First-principles data

When CdHgZnSe3 [Cm] is calculated with Hartree-Fock, the volume of the unit cell is 702.7 Å³, the number of formula units Z is 4 and the volume per atom is 29.28 Å³.
When tetragonal B2CoNi [P4/mmm, no. 123] is calculated with MACE-MPA-0 (machine-learned potential), the cell volume V (4 atoms) is 30.67 Å³ and the volume per atom is 7.668 Å³.
When tetragonal KLiIn2Se4 [I-4, no. 82] is calculated with DFT (PBEsol), the unit cell volume is 463.5 Å³ and the number of formula units Z is 2.
We ran DFT (PBEsol) on orthorhombic NaLiTe [Pnma, no. 62] and found that its cell volume is 288.1 Å³ and its number of formula units Z is 4.